Simulation summary

MnFePtNi [Imm2] / r2SCAN (remark: doubtful: it relaxed to a cell whose proportions differ from the given one's by over 8%) / N(E) within ~0.4 eV of E$_{F}$ 0.799 states/eV per atom / shear modulus (VRH average) 62.37 GPa / Hill Young's modulus E$_{H}$ 167.0 GPa / maximum local spin moment 3.870 Bohr magnetons / Poisson's ratio from the Hill-averaged bulk and shear moduli 0.339 / longitudinal wave speed c$_{L}$ in a polycrystal 4.707 km/s
Rh2MnIn [Fm-3m] / r2SCAN (remark: metallic, and in good metals electrons carry most of the heat) / ratio of bulk modulus to shear modulus 2.20 / P-wave velocity V$_{P}$ 5.24 km/s / transverse acoustic velocity 2.79 km/s / average acoustic velocity 3.11 km/s / Debye temp. 373 K / minimum lattice thermal conductivity κ$_{min}$ 0.98 W m-1 K-1
YZn3 [Cmcm] / r2SCAN / average atomic basin volume of yttrium from Bader analysis 16.1 Å^3 / average atomic basin volume of zinc from Bader analysis 18.6 Å^3
W4TaN5 [P-6m2] / PBEsol / bulk modulus B$_{0}$ 396 GPa
SrMg2PtGa [I4mm] / r2SCAN / absorptive part of the interband relative permittivity at 0.5 eV 66 / absorptive part of the interband relative permittivity at 0.75 eV 33 / absorptive part of the interband relative permittivity at 1 eV 29 / absorptive part of the interband relative permittivity at 1.25 eV 20 / absorptive part of the interband relative permittivity at 1.5 eV 16 / absorptive part of the interband relative permittivity at 2 eV 9.2
PdAu8Al6 [R-3] / r2SCAN / V$_{zz}$(Pd) -2.23 ×10²¹ V/m² / (V$_{xx}$ − V$_{yy}$)/V$_{zz}$ at the Pd site 0.00 / Pd NQCC (absolute value) 35.6 MHz / highest-frequency Pd NQR line 10.7 MHz / V$_{zz}$(Al) 1.15 ×10²¹ V/m² / (V$_{xx}$ − V$_{yy}$)/V$_{zz}$ at the Al site 0.19
Ba$_{3}$ZnPu$_{2}$O$_{9}$ [P-3m1] / r2SCAN / net magnetic moment μ 0.00 μB/atom
BaCu$_{2}$ [P6/mmm] / PET-OMat-S (machine-learned potential) / shear modulus (VRH average) 17.63 GPa / Hill Young's modulus E$_{H}$ 46.35 GPa / c$_{11}$ 67.82 GPa / c$_{12}$ 34.74 GPa / c$_{13}$ 30.59 GPa / c$_{33}$ 51.82 GPa
P21/m Pt6Si5(001) on P21/m HfS3(001) / r2SCAN+rVV10 with HSE06 band edges (remark: this method failed a lab check: a barrier's change between two metals on one substrate) / barrier height Φ$_{Bn}$ 0.15 eV / barrier height Φ$_{Bp}$ 1.79 eV
SrMn$_{2}$Te$_{3}$ [P-3m1] / PBEsol (remark: not the ground state) / computed band gap 0.00 eV
ZrSi2O6 [C2/c], Co on Zr's site / r2SCAN with HSE06 band edges (remark: further charges may be stable) / spectral width of the emission at room temperature (h⁺ capture, initial q = -2) 0.70 eV
ordered CdIn$_{2}$SnAs$_{0.25}$P$_{3.75}$ [Cm] / r2SCAN+rVV10 / computed band gap 0.87 eV
Cs$_{2}$RbGe$_{2}$Br$_{7}$ [C2/m], substitutional Ba impurity at the Rb site (BaRb) / HSE06 / (+/0) charge transition level above the VBM 1.77 eV / (+/0) charge transition level below the CBM 0.00 eV
(110) Sr$_{2}$Hf$_{3}$O$_{8}$ surface [C2/m], O-terminated, with O and Sr beneath / r2SCAN / out-of-plane displacement of outer oxygen atoms (positive away from the slab centre) -0.20 angstrom
Sr3Sn2O7 [Cmcm], 119Sn Mössbauer spectrum / r2SCAN / Sn isomer shift δ (vs. CaSnO$_{3}$ or SnO$_{2}$) 0.07 mm/s / ΔE$_{Q}$(Sn) 0.39 mm/s / V$_{zz}$(Sn) -4.56 ×10²¹ V/m² / (V$_{xx}$ − V$_{yy}$)/V$_{zz}$ at the Sn site 0.35
Cr2TiO8 [C2/c] / r2SCAN+rVV10 / linear pressure coefficient of E$_{g}$ -11.9 meV/GPa / computed dE_g/d ln V 0.14 eV / computed volume deformation potential of the minimum direct band gap 0.26 eV / K 12.1 GPa